Simulation summary

- Co3 Pt1 Si4 in Pm: PET-OMat-S (machine-learned potential) cell volume V (Z = 1) 101.4 Å³
- Al3 Cu2 in P-3m1: EAM (force field) conventional cell volume (5 atoms) 68.62 Å³
- Cr1 O4 W1 in Cmmm: r2SCANh unit cell volume 250.1 Å³, number of atoms in the cell 24
- Ir1 Sn2 in Fm-3m: r2SCAN volume of the conventional unit cell (12 atoms) 258.2 Å³
- K3La3HfS8 in R-3m: r2SCAN+rVV10 cell volume (hexagonal axes, Z = 3) 1311 Å³
- MgGeP2 in Pna21: PET-MAD-S 1.6 (machine-learned potential) unit-cell volume 356.4 Å³, number of atoms in the cell 16
- Al8 Ba1 Sr1 in Cmmm: PBEsol cell volume V 446.1 Å³, number of formula units Z 2, volume per atom 22.31 Å³
- Ru3Pt in Imm2: SevenNet-l3i5 (machine-learned potential) unit cell volume 115.1 Å³, number of formula units Z 2
- Al1 B1 Ti3 in Pm-3m: LDA unit cell volume (5 atoms) 73.78 Å³
- Al3 Cu1 in Pm-3m: PET-OMat-S (machine-learned potential) volume of the conventional unit cell (4 atoms) 60.16 Å³, volume per atom 15.04 Å³
- Mg2 Ni1 P2 in I-42d: r2SCAN+rVV10 cell volume V (Z = 4) 313.6 Å³
- Ga3 In1 O6 in Cm: vdW-DF2 unit cell volume 254.9 Å³, number of atoms in the cell 20
- Pb2SiS4 in P21/m: optB88-vdW cell volume V 351.0 Å³, number of atoms in the cell 14
- Ba3 Cu2 O5 Sc2 Se2 in I4/mmm: WC volume of the conventional unit cell 476.4 Å³, number of atoms in the cell 28
- Co2 Ir3 Ru2 in C2/m: PET-OMat-S (machine-learned potential) cell volume V 186.9 Å³, number of atoms in the cell 14
- Ag5 Mg1 in P-62m: MACE-MPA-0 (machine-learned potential) cell volume V 108.9 Å³, number of formula units Z 1
- Mo4 Nb1 Ru1 in Cmmm: HSE06 unit cell volume 185.2 Å³, number of formula units Z 2, volume per atom 15.43 Å³
- B1 Hf1 N1 Nb1 in R3m: MACE-MPA-0 (machine-learned potential) cell volume V (hexagonal axes) 144.0 Å³, number of formula units Z 3
- K4SnO4 (potassium orthostannate) in P-1: PBE cell volume (18 atoms) 377.5 Å³
- As1 F3 O4 Sn3 in R3: LDA cell volume V (hexagonal axes) 516.5 Å³, number of atoms in the cell 33, volume per atom 15.65 Å³
- B1 Li1 Lu2 O5 in Pbam: HSE06 cell volume V (Z = 4) 427.7 Å³
- Ba1 P2 Pb1 S6 in Pc: r2SCAN cell volume V 507.6 Å³, number of atoms in the cell 20
- B1 Cu2 Ga1 S4 in I-4: r2SCAN cell volume (16 atoms) 260.1 Å³, volume per atom 16.25 Å³
- O6 Se2 Zr1 in P-3m1: LDA unit cell volume (Z = 1) 133.8 Å³